Computed values

crystal, space group, theory, remark, result
NiAlO3, R-3, PBE, another spin order may be lower, magnetic moment 1.0 μB per formula unit
AlScTe₃, #40, r²SCAN+rVV10, -, total magnetic moment 0.00 μB per formula unit
Cu₂Ag₂EuLaGe₄, #21, PBEsol, another spin order may be lower, total spin moment 6.83 μB/formula unit
Al₂ZnBa₃Si₃, #189, r²SCAN+rVV10, -, magnetic moment 0.51 μB/formula unit
VHfF₆, #225, r²SCAN+U, -, magnetic moment per formula unit 0.00 μB
Co₃NbGe₂, #194, LDA, -, M_tot per f.u. 0.00 Bohr magnetons
trirutile nickel tantalate, -, r2SCAN, -, net moment 0.00 μB/formula unit
InY₅Ge₂, #140, r2SCAN, -, magnetic moment 0.54 μB per formula unit
KH3PO4F, P3, r²SCAN+rVV10, -, total spin moment 0.00 μB per formula unit
SbNS₂F₆, #12, r²SCAN+D4, -, M_tot per f.u. 0.00 Bohr magnetons
CrLiCs₂H₆, #164, HSE06, other calculations of this phase find no net moment, magnetic moment per formula unit 3.0 μB
Be15FeO16, Cm, r²SCAN+U, -, net magnetic moment 0.00 μB per formula unit
VCr₂S₃, #193, r²SCAN+rVV10, -, total magnetic moment 0.00 μB/formula unit
Rh₅InFe₆O₁₈, #143, r²SCAN+U, -, total spin moment per formula unit 0.00 μB
copper diarsenate, #5, PBE, not the ground state, total magnetic moment 1.81 μB/formula unit
NbVS3Te, P3m1, HSE06+D3(BJ), -, net moment 0.15 μB/formula unit
Ca4S3, Pm-3m, rev-vdW-DF2, -, magnetic moment per formula unit 0.00 μB
MgScGe, #139, r2SCAN, -, magnetic moment per formula unit 0.00 μB
Cr₂AlSeCl₇, #8, r²SCAN+rVV10, -, magnetic moment 0.00 μB/formula unit
YNi2, Fd-3m, r2SCAN, -, net moment 0.00 μB/formula unit
ZrNpBaCsO₆, #129, r2SCAN, -, net magnetic moment 0.00 μB per formula unit
In₃AuZr₄, #123, r2SCAN, -, magnetic moment 0.00 μB/formula unit
PtNi₂P, #63, LDA, -, total magnetic moment 0.00 μB/formula unit
MgCrCl6, R-3, OFR2, another spin order may be lower, net moment 2.0 μB/formula unit